P63/mmc MoSe2(0001) on R3m MoS2(0001) / r2SCAN+rVV10 / work of separation: 0.37 J/m² / smallest cross-interface atomic separation: 3.66 angstrom / dipole-induced potential shift at the interface: -0.10 eV
Sr<sub>6</sub>Al<sub>7</sub>O<sub>16</sub>F (I-42d, tetragonal), fluorine self-interstitial / r2SCAN with HSE06 band edges (remark: further charges may be stable) / FWHM at 300 K of the luminescence from electron capture by a centre of charge 0: 0.91 eV
yttrium thiophosphate (I4<sub>1</sub>/acd, tetragonal), arsenic dopant on a sulfur site, Wyckoff position 32g (0.09, 0.11, 0.0) / HSE06 hybrid DFT / (3+/1+) charge transition level above the VBM: 0.22 eV / (3+/1+) charge transition level below the CBM: 2.99 eV / (1+/1−) charge transition level above the VBM: 1.72 eV / (1+/1−) charge transition level below the CBM: 1.49 eV
Tl3Sc3PaS8 (R-3m), at 600 K / r2SCAN+rVV10 / third- to second-order force ratio F<sub>3</sub>/F<sub>2</sub> in percent at classical thermal displacements: 26 / percent of heat-carrying phonon scattering due to four-phonon processes: 28 / wave-like tunneling share of κ<sub>L</sub> in percent: 33
CaCoGeO<sub>4</sub> (Pnma, orthorhombic) / r2SCAN+U and HSE06 / static dielectric constant: 7.8
SrSiAs<sub>2</sub> (I-42d, tetragonal) / HSE06 hybrid DFT / optical dielectric constant: 9.32 / optical index n: 3.05 / Δn: 0.224 / normal-incidence reflectivity from ε<sub>∞</sub>: 0.257 / α<sub>e</sub>: 17.6 Å³ per formula unit
Tb<sub>3</sub>Cu<sub>3</sub>Sb<sub>4</sub> (I-43d, cubic), (110) surface, top layer a half layer of TbCu, then Sb, from the bulk band edges / r2SCAN meta-GGA (remark: 4f levels left out) / E<sub>vac</sub> − E<sub>VBM</sub>: 3.84 eV
melt-quenched amorphous (ZnO)<sub>0.559</sub>(SnO<sub>2</sub>)<sub>0.324</sub>(Ga<sub>2</sub>O<sub>3</sub>)<sub>0.117</sub> / r2SCAN+rVV10 (remark: a learned potential made the glass) / gravimetric density: 5.906 g/cm^3 / modulus of elasticity in tension: 109.605 GPa / average coordination number of the cations: 4.831 / average bond length: 2.000 angstrom / formation energy E<sub>f</sub>: -1.729 eV atom⁻¹